Computed values

| Crystal | Symmetry | Functional | Result |
|---|---|---|---|
| MnPd7Te2 | I4/mmm | r2SCAN | Drude plasma energy ħΩ_p 3.63 eV; rms Fermi velocity ⟨v_F²⟩^(1/2) 4.11 ×10⁵ m/s; ρλ 17.7 ×10⁻¹⁶ Ω m²; lowest free-carrier plasma energy 3.46 eV; maximum Drude plasma frequency 3.95 eV; best-axis ρλ 17.6 ×10⁻¹⁶ Ω m² |
| BaSrAgZn | Amm2 | r2SCAN | Drude plasma energy ħΩ_p 3.30 eV; rms Fermi velocity ⟨v_F²⟩^(1/2) 4.21 ×10⁵ m/s; ρλ 21.5 ×10⁻¹⁶ Ω m²; lowest free-carrier plasma energy 2.34 eV; maximum Drude plasma frequency 3.83 eV; best-axis ρλ 16.7 ×10⁻¹⁶ Ω m² |
| YMgCo | Cmcm | r2SCAN | Drude plasma energy ħΩ_p 3.05 eV; rms Fermi velocity ⟨v_F²⟩^(1/2) 4.36 ×10⁵ m/s; ρλ 25.0 ×10⁻¹⁶ Ω m²; lowest free-carrier plasma energy 2.46 eV; maximum Drude plasma frequency 3.55 eV; best-axis ρλ 19.2 ×10⁻¹⁶ Ω m² |
| CrPd₆Ag | P4/mmm | r2SCAN | Drude plasma energy ħΩ_p 3.63 eV; rms Fermi velocity ⟨v_F²⟩^(1/2) 2.62 ×10⁵ m/s; ρλ 11.6 ×10⁻¹⁶ Ω m²; lowest free-carrier plasma energy 3.01 eV; maximum Drude plasma frequency 3.90 eV; best-axis ρλ 10.7 ×10⁻¹⁶ Ω m² |
| Cu₃Sn | P6₃/mmc | r2SCAN | Drude plasma energy ħΩ_p 7.13 eV; rms Fermi velocity ⟨v_F²⟩^(1/2) 10.6 ×10⁵ m/s; ρλ 10.4 ×10⁻¹⁶ Ω m²; lowest free-carrier plasma energy 7.08 eV; maximum Drude plasma frequency 7.24 eV; best-axis ρλ 9.83 ×10⁻¹⁶ Ω m² |
| Ti3TaIr2 | P4/mmm | r2SCAN | Drude plasma energy ħΩ_p 4.20 eV; rms Fermi velocity ⟨v_F²⟩^(1/2) 3.97 ×10⁵ m/s; ρλ 12.0 ×10⁻¹⁶ Ω m²; lowest free-carrier plasma energy 2.13 eV; maximum Drude plasma frequency 4.91 eV; best-axis ρλ 8.97 ×10⁻¹⁶ Ω m² |
| V₆GaGe | Pm3̄ | r2SCAN | Drude plasma energy ħΩ_p 2.34 eV; rms Fermi velocity ⟨v_F²⟩^(1/2) 1.58 ×10⁵ m/s; ρλ 15.3 ×10⁻¹⁶ Ω m² |
| CrAlB₄ | Immm | r2SCAN | Drude plasma energy ħΩ_p 2.54 eV; rms Fermi velocity ⟨v_F²⟩^(1/2) 3.76 ×10⁵ m/s; ρλ 31.8 ×10⁻¹⁶ Ω m²; lowest free-carrier plasma energy 1.80 eV; maximum Drude plasma frequency 3.12 eV; best-axis ρλ 23.6 ×10⁻¹⁶ Ω m² |
| YIrIn₄ | Cmcm | r2SCAN | Drude plasma energy ħΩ_p 4.58 eV; rms Fermi velocity ⟨v_F²⟩^(1/2) 7.43 ×10⁵ m/s; ρλ 18.0 ×10⁻¹⁶ Ω m²; lowest free-carrier plasma energy 3.50 eV; maximum Drude plasma frequency 5.33 eV; best-axis ρλ 13.4 ×10⁻¹⁶ Ω m² |
| PaTcH₅ | Immm | r2SCAN | Drude plasma energy ħΩ_p 1.92 eV; rms Fermi velocity ⟨v_F²⟩^(1/2) 2.50 ×10⁵ m/s; ρλ 36.9 ×10⁻¹⁶ Ω m²; lowest free-carrier plasma energy 0.86 eV; maximum Drude plasma frequency 2.71 eV; best-axis ρλ 20.4 ×10⁻¹⁶ Ω m² |
| CrFe₁₄Ir | Cmmm | r2SCAN | Drude plasma energy ħΩ_p 4.25 eV; rms Fermi velocity ⟨v_F²⟩^(1/2) 4.16 ×10⁵ m/s; ρλ 13.3 ×10⁻¹⁶ Ω m²; lowest free-carrier plasma energy 4.13 eV; maximum Drude plasma frequency 4.47 eV; best-axis ρλ 12.6 ×10⁻¹⁶ Ω m² |
| Y12MgCu6 | Im-3 | r2SCAN | Drude plasma energy ħΩ_p 1.27 eV; rms Fermi velocity ⟨v_F²⟩^(1/2) 1.74 ×10⁵ m/s; ρλ 58.2 ×10⁻¹⁶ Ω m² |